Simulation summary

MnV5Cr2 (I4/mmm) by PBEsol → conventional cell volume (16 atoms) 192.1 Å³
Pb₃Sn (C2/m, no. 12) by PET-OMAD-S (machine-learned potential) (remark: doubtful) → conventional cell volume 232.7 Å³, number of atoms in the cell 8